DFT results

r2SCAN+D3(BJ) predicts that rhombohedral PtZr<sub>2</sub>S<sub>3</sub>Se<sub>3</sub> in R3 has a cell volume V (hexagonal axes, 27 atoms) of 620.8 Å³.